First-principles data

With r2SCAN, we obtain for Pr2Sc3Si4 (Pnma) a number of electrons in occupied 5d states per Pr atom of 2.3, a barycentre of the filled part of the Pr 5d band referenced to the Fermi energy of -2.19 eV, a number of electrons in occupied 3d states per Sc atom of 1.8, a barycentre of the filled part of the Sc 3d band referenced to the Fermi energy of -1.75 eV, a number of electrons in occupied 3p states per Si atom of 3.1 and a barycentre of the filled part of the Si 3p band referenced to the Fermi energy of -2.43 eV.